According to r²SCAN, Sc3CuSi3 in C2/m has an Im ε_inter at ħω = 0.5 eV of 75, an Im ε_inter at ħω = 0.75 eV of 49, an Im ε_inter at ħω = 1 eV of 23, an Im ε_inter at ħω = 1.25 eV of 18, an Im ε_inter at ħω = 1.5 eV of 14 and an Im ε_inter at ħω = 2 eV of 18.
According to r²SCAN, Ba2ZnAl4Si3 in P-4m2 has an Im ε_inter at ħω = 0.5 eV of 33, an Im ε_inter at ħω = 0.75 eV of 31, an Im ε_inter at ħω = 1 eV of 29, an Im ε_inter at ħω = 1.25 eV of 28, an Im ε_inter at ħω = 1.5 eV of 24 and an Im ε_inter at ħω = 2 eV of 21.
According to r²SCAN, AgMgSn2Se4 in P2/m has an Im ε_inter at ħω = 0.5 eV of 1.7, an Im ε_inter at ħω = 0.75 eV of 6.4, an Im ε_inter at ħω = 1 eV of 15, an Im ε_inter at ħω = 1.25 eV of 4.7, an Im ε_inter at ħω = 1.5 eV of 3.1 and an Im ε_inter at ħω = 2 eV of 7.2.
According to r²SCAN, Rh4Cu3Sb in I4/mmm has an Im ε_inter at ħω = 0.5 eV of 68, an Im ε_inter at ħω = 0.75 eV of 35, an Im ε_inter at ħω = 1 eV of 29, an Im ε_inter at ħω = 1.25 eV of 25, an Im ε_inter at ħω = 1.5 eV of 23 and an Im ε_inter at ħω = 2 eV of 22.
According to r²SCAN+rVV10, LaGeSb in Cmcm has an Im ε_inter at ħω = 0.5 eV of 33, an Im ε_inter at ħω = 0.75 eV of 30, an Im ε_inter at ħω = 1 eV of 24, an Im ε_inter at ħω = 1.25 eV of 21, an Im ε_inter at ħω = 1.5 eV of 14 and an Im ε_inter at ħω = 2 eV of 13.
According to r²SCAN, YHf2Ga9 in P4/mmm has an Im ε_inter at ħω = 0.5 eV of 158, an Im ε_inter at ħω = 0.75 eV of 66, an Im ε_inter at ħω = 1 eV of 35, an Im ε_inter at ħω = 1.25 eV of 26, an Im ε_inter at ħω = 1.5 eV of 21 and an Im ε_inter at ħω = 2 eV of 23.
At the r²SCAN level, SrLa3Pd8 in P3m1 shows an Im ε_inter at ħω = 3 eV of 16 and an Im ε_inter at ħω = 5 eV of 7.8.
According to r²SCAN, Sc2GeSb in Cmcm has an Im ε_inter at ħω = 0.5 eV of 33, an Im ε_inter at ħω = 0.75 eV of 27, an Im ε_inter at ħω = 1 eV of 22, an Im ε_inter at ħω = 1.25 eV of 18, an Im ε_inter at ħω = 1.5 eV of 15 and an Im ε_inter at ħω = 2 eV of 16.
At the r²SCAN level, MgFe2NiC in P4/mmm shows an Im ε_inter at ħω = 0.5 eV of 61, an Im ε_inter at ħω = 0.75 eV of 44, an Im ε_inter at ħω = 1 eV of 34, an Im ε_inter at ħω = 1.25 eV of 18, an Im ε_inter at ħω = 1.5 eV of 14 and an Im ε_inter at ħω = 2 eV of 14.
At the r²SCAN level, YNi2Zn2 in I4/mmm shows an Im ε_inter at ħω = 0.5 eV of 92, an Im ε_inter at ħω = 0.75 eV of 63, an Im ε_inter at ħω = 1 eV of 50, an Im ε_inter at ħω = 1.25 eV of 27, an Im ε_inter at ħω = 1.5 eV of 20 and an Im ε_inter at ħω = 2 eV of 14.
According to r²SCAN, Mg2Ir3PdSn4 in P-4m2 has an Im ε_inter at ħω = 0.5 eV of 60, an Im ε_inter at ħω = 0.75 eV of 36, an Im ε_inter at ħω = 1 eV of 35, an Im ε_inter at ħω = 1.25 eV of 31, an Im ε_inter at ħω = 1.5 eV of 24 and an Im ε_inter at ħω = 2 eV of 22.
At the r²SCAN level, CaLaPt2Ga2 in P-3m1 shows an Im ε_inter at ħω = 3 eV of 9.3 and an Im ε_inter at ħω = 5 eV of 5.7.
According to r²SCAN, Ti2TcRu in Fm-3m has an Im ε_inter at ħω = 3 eV of 32 and an Im ε_inter at ħω = 5 eV of 15.
At the r²SCAN level, LaGa2Al in Cmcm shows an Im ε_inter at ħω = 0.5 eV of 41, an Im ε_inter at ħω = 0.75 eV of 38, an Im ε_inter at ħω = 1 eV of 37, an Im ε_inter at ħω = 1.25 eV of 41, an Im ε_inter at ħω = 1.5 eV of 42 and an Im ε_inter at ħω = 2 eV of 28.
At the r²SCAN level, NbWMo2 in P4/mmm shows an Im ε_inter at ħω = 0.5 eV of 18, an Im ε_inter at ħω = 0.75 eV of 17, an Im ε_inter at ħω = 1 eV of 28, an Im ε_inter at ħω = 1.25 eV of 36, an Im ε_inter at ħω = 1.5 eV of 36 and an Im ε_inter at ħω = 2 eV of 22.
According to r²SCAN, Ti4MoAu3 in P4/mmm has an Im ε_inter at ħω = 3 eV of 12 and an Im ε_inter at ħω = 5 eV of 11.
According to r²SCAN, Y3Pd12Al in P4/mmm has an Im ε_inter at ħω = 3 eV of 20 and an Im ε_inter at ħω = 5 eV of 9.1.
According to r²SCAN+rVV10, PtTi2Se6 in C2/m has an Im ε_inter at ħω = 0.5 eV of 9.1, an Im ε_inter at ħω = 0.75 eV of 16, an Im ε_inter at ħω = 1 eV of 16, an Im ε_inter at ħω = 1.25 eV of 12, an Im ε_inter at ħω = 1.5 eV of 9.9 and an Im ε_inter at ħω = 2 eV of 9.4.
According to r²SCAN, Sc6InP2Se3 in C2/m has an Im ε_inter at ħω = 3 eV of 7.5 and an Im ε_inter at ħω = 5 eV of 8.7.
According to r²SCAN, Ca3Cu2Zn7 in R-3m has an Im ε_inter at ħω = 0.5 eV of 119, an Im ε_inter at ħω = 0.75 eV of 56, an Im ε_inter at ħω = 1 eV of 39, an Im ε_inter at ħω = 1.25 eV of 28, an Im ε_inter at ħω = 1.5 eV of 21 and an Im ε_inter at ħω = 2 eV of 8.5.
According to r²SCAN, SrCu9Si4 in I4/mcm has an Im ε_inter at ħω = 0.5 eV of 35, an Im ε_inter at ħω = 0.75 eV of 43, an Im ε_inter at ħω = 1 eV of 48, an Im ε_inter at ħω = 1.25 eV of 38, an Im ε_inter at ħω = 1.5 eV of 28 and an Im ε_inter at ħω = 2 eV of 27.
At the r²SCAN level, Mo3N2 in R-3c shows an Im ε_inter at ħω = 3 eV of 18 and an Im ε_inter at ħω = 5 eV of 9.9.
At the r²SCAN level, Zr2Co5B4 in Fmmm shows an Im ε_inter at ħω = 3 eV of 13 and an Im ε_inter at ħω = 5 eV of 10.
At the r²SCAN level, FeNiRhCu in F-43m shows an Im ε_inter at ħω = 3 eV of 14 and an Im ε_inter at ħω = 5 eV of 5.6.